DFT results

[hybrid DFT (HSE06)] Ti6LiAs2 (P-62m, hexagonal): formation energy per atom = -0.47 eV atom⁻¹